DFT results

According to HSE, Mn8BC3 in P422, no. 89 (remark: doubtful: the cell and its end members may not have kept one structure) has a mixing enthalpy with respect to I4/mcm Mn2B and I4/mcm Mn2C of 635.6 meV per atom.